DFT results

According to vdW-DF3-opt2, rhombohedral Y$_2$GeI$_2$ (R$\bar{3}$m) has a formation energy per atom of -1.29 eV per atom.